First-principles data

| formula | space group | functional | remark | result |
|---|---|---|---|---|
| Ni7Ag | Fm-3m | DFT (PBEsol) | another spin order may be lower | magnetic moment 3.92 μB per formula unit |
| FeCrRe8Si6 | No. 121 | r2SCAN+SOC | another spin order may be lower | net magnetic moment 2.93 μB per formula unit |
| Zn4GeO6 | No. 122 | hybrid DFT (HSE06) | - | net magnetisation 0.00 μB per formula unit |
| InCr | No. 227 | DFT (r2SCAN) | - | magnetic moment 0.00 μB/formula unit |
| Y3P2Se | No. 164 | r2SCAN+rVV10 | - | magnetic moment 0.00 μB per formula unit |
| Zn2(OH)4·3H2O | No. 5 | r2SCAN+rVV10 | - | magnetic moment per formula unit 0.00 μB |
| MnGeS3 | No. 20 | DFT (r2SCAN) | - | net magnetic moment 0.00 μB/formula unit |
| MoCdF6 | No. 148 | DFT (PBEsol) | - | total magnetization per formula unit 2.0 μB |
| LTO NiLa2O4 | - | DFT (r2SCAN) | - | net moment per formula unit 0.00 μB |
| Ir6CaSi4 | No. 187 | DFT (r2SCAN) | - | total magnetization per formula unit 0.00 μB |
| PtPbBr6 | No. 82 | r2SCAN+rVV10 | - | magnetic moment 0.00 μB per formula unit |
| Nb2BaKSe6 | No. 8 | r2SCAN+rVV10 | - | magnetic moment 0.00 μB/formula unit |
| Cu3Co13 | No. 38 | DFT (r2SCAN) | - | total magnetic moment per formula unit 23.28 μB |
| YMnSi | P4/nmm | DFT (r2SCAN) | - | net moment per formula unit 0.00 μB |
| NiFe2W | No. 123 | hybrid DFT (HSE06) | doubtful | magnetic moment 2.09 μB per formula unit |
| Yb3Cu4Ge4 | Immm | DFT (r2SCAN) | - | magnetic moment 1.02 μB/formula unit |
| Ni5Co4Fe4 | No. 87 | DFT (r2SCAN) | - | total spin moment 22.52 μB/formula unit |
| V2Cr2O7 | No. 2 | r2SCAN+U | - | magnetic moment 8.00 μB/formula unit |
| CrPS4 | C2/m | M06-2X | other calculations of this phase find no net moment | net moment per formula unit 3.0 μB |
| molybdenum(VI) dichloride dioxide (MoO2Cl2) | No. 36 | r2SCAN+rVV10 | - | net magnetic moment 0.00 μB per formula unit |
| Bi2Mg2Sr | No. 164 | r2SCAN+rVV10 | - | magnetic moment 0.00 μB/formula unit |
| Cr2Nb3WO12 | I41md | r2SCAN+U | the magnetic order is undecided | total spin moment 9.0 μB/formula unit |
| Ba12SrAu5 | Immm | DFT (r2SCAN) | - | net moment per formula unit 1.12 μB |
| AuYSe2 | No. 156 | r2SCAN+rVV10 | - | total magnetization per formula unit 0.00 μB |